First-principles data

r²SCAN gives H5OsY in No. 63 a formation energy relative to the convex hull of 0.0 meV per atom, an atomisation energy per atom of 3.91 eV atom⁻¹, a ρ_calc of 7.75 g cm⁻³ and a formation energy with SOC of -0.488 eV atom⁻¹. r²SCAN predicts that Cm4Rh3Cu in No. 25 (remark: One compound that might be among its lowest competing phases, Cm31Rh20 (structure by analogy, space group I4/mcm, with 102 atoms in its primitive cell), went uncalculated, so the energy above the hull may be too low) has a formation energy relative to the convex hull of 9 meV per atom.